First-principles data

Crystal & Space group & Method & Result \\
\hline
orthorhombic Tl$_{4}$CuO$_{2}$I$_{2}$ & Fmmm & r²SCAN+rVV10 & density 7.77 g/cm³; cohesive energy 3.12 eV/atom \\
Li3Cu2O4 & C2/m & r²SCAN & density 4.04 g/cm³; energy above competing phases 6 meV/atom; cohesive energy 4.08 eV/atom; states at Fermi level 0.26 per eV per atom \\